DFT results

With HSE, we obtain for the F-P pair (F_C–P_C) in 4H-silicon carbide (P63mc) (remark: F_C–P_C(+4) may not be converged) a binding energy (positive = bound) for (F_C–P_C) (q = +4) formed from F_C (q = +3) + P_C (q = +1) of -1.16 eV.